{"formula": "TiTh2N4", "sg": "Cmce, No. 64", "xc": "r2SCAN shifted to the HSE06 gap", "refractive index at long wavelengths": 3.15, "electronic permittivity": 9.93, "refractive index at 589 nm": 3.35, "birefringence at long wavelengths": 0.238, "birefringence at 589 nm": 0.097, "onset of direct absorption at 1 per μm [eV]": 1.20}
{"formula": "Nb2NiSe2S4", "sg": "C2/m", "case": "electrons", "xc": "HSE06 + spin-orbit coupling", "Seebeck coefficient at 300 K (doping 1e+20 per cm³) [μV/K]": -4, "Seebeck coefficient at 300 K (doping 1e+21 per cm³) [μV/K]": -1}
{"formula": "AsS2", "sg": "C2/m", "xc": "HSE06+D3(BJ)", "lowest optical phonon at the zone centre (negative if imaginary) [cm⁻¹]": -137.5}
{"formula": "NbRh3Sr8O16", "sg": "I-42m, No. 121", "xc": "HSE06 hybrid DFT", "theoretical band gap [eV]": 0.36}
{"formula": "Zn2K2Si8O19", "sg": "C2, No. 5", "xc": "r2SCAN meta-GGA", "remark": "signs depend on the cell's orientation", "piezoelectric stress coefficient (e14) [C/m²]": -0.08, "piezoelectric stress coefficient (e16) [C/m²]": -0.02, "piezoelectric stress coefficient (e21) [C/m²]": -0.01, "piezoelectric stress coefficient (e22) [C/m²]": -0.29, "piezoelectric stress coefficient (e23) [C/m²]": -0.04, "piezoelectric stress coefficient (e25) [C/m²]": -0.17}
{"formula": "LaOS (201) deposited on GaSb (110)", "xc": "r2SCAN+rVV10", "work of separation [J/m²]": 0.70, "shortest distance across [Å]": 1.88, "interface dipole [eV]": -1.23}
{"formula": "YCa2SbO6", "sg": "Pc, No. 7", "xc": "r2SCAN shifted to the HSE06 gap", "onset of direct absorption at 1 per μm [eV]": 6.00, "theoretical onset above band gap [eV]": 0.24, "onset of direct absorption at 10 per μm [eV]": 6.40, "direct absorption at 589 nm [per μm]": 0.00, "efficiency of an ideal solar cell 0.5 μm thick by direct absorption [%]": 0.0}
{"formula": "Pm-3m Pd3Sn(110) on F-43m CdS(110)", "xc": "r2SCAN+rVV10", "remark": "this method failed a lab check: work of separation", "work of separation [J/m²]": 1.50}
{"formula": "Gd3AlO", "sg": "Pm-3m", "case": "temperature: 300, mass of: O, mass: 100.0", "xc": "Boltzmann equation in r2SCAN, with O's mass set to 100", "remark": "without scattering by electrons or spins; metallic, and in good metals electrons carry most of the heat; the lattice part leaves out scattering by electrons, so may be too high", "lattice thermal conductivity along b at 300 K by the Boltzmann equation in r2SCAN, with one element's mass changed [W/(m K)]": 6.09, "lattice thermal conductivity along c at 300 K by the Boltzmann equation in r2SCAN, with one element's mass changed [W/(m K)]": 6.09}
{"formula": "B1 baria", "case": "oxygen-site carbon, optimal growth conditions for forming the defect", "xc": "r2SCAN with HSE06 band edges", "remark": "further charges may be stable", "formation energy with Fermi level at valence band top (charge -2) [eV]": 9.41}
{"formula": "TaTi3Li2O8", "sg": "P4332, No. 212", "xc": "PET-OMat-S (machine-learned potential)", "bulk modulus [GPa]": 111}
{"formula": "Zn2Au2YLa2Si4", "sg": "Immm, No. 71", "xc": "r2SCAN meta-GGA", "reflectance (450 nm) [%]": 48, "reflectance (550 nm) [%]": 46, "reflectance (633 nm) [%]": 47, "reflectance (650 nm) [%]": 47}